SrVO2(PO4) (space group P21/c); r2SCAN; vibrational contribution to the entropy at 50 K 11.7 J/(mol K); vibrational contribution to the entropy at 100 K 41.4 J/(mol K); vibrational contribution to the entropy at 200 K 105.3 J/(mol K); vibrational contribution to the entropy at 298 K 160.2 J/(mol K); vibrational contribution to the entropy at 600 K 284.4 J/(mol K); vibrational contribution to the entropy at 1000 K 389.7 J/(mol K)
CaCo4In6 (space group I-42m); PBEsol+DMFT; linear specific heat coefficient γ 58.95 mJ/(mol K²)